Calculated properties

According to r2SCAN meta-GGA, FeCo3Al2 [P4/mmm] has a field gradient Vzz (Fe) of 0.98 ×10²¹ V/m², a field gradient's asymmetry (Fe) of 0.00, a field gradient Vzz (Al) of -0.12 ×10²¹ V/m², a field gradient's asymmetry (Al) of 0.00, a quadrupole coupling size (Al) of 0.430 MHz and a highest NQR line (Al) of 0.129 MHz.